Calculated properties

Task: estimate the r2SCAN result for CaPd4Pt2 in I4/mmm, #139.
Answer: lightness (L*) 80, CIELAB red-green coordinate a* 1, b* value 4 and chroma C* 4